We ran r2SCAN meta-GGA on orthorhombic Al3Ba4BiKZn2 [Amm2, orthorhombic] and found that its ρ is 4.65 g/cm^3, its ΔE vs. competing phases is 39 meV atom⁻¹, its cohesive energy per atom is 2.71 eV/atom and its Fermi-level density of states is 0.15 per eV per atom.